With r2SCAN+rVV10, we obtain for KPu2S3 (P63/mmc) an energy above the convex hull of 35 meV per atom, an energy of cohesion of 4.93 eV per atom, a density of 6.84 g/cm^3 and an energy of formation including the spin-orbit interaction of -1.974 eV per atom.
With r²SCAN, we obtain for Ca2AsPO7 (Cm, #8) an energy above the convex hull of 25 meV per atom, an energy of cohesion of 5.38 eV per atom and a density of 3.29 g/cm^3.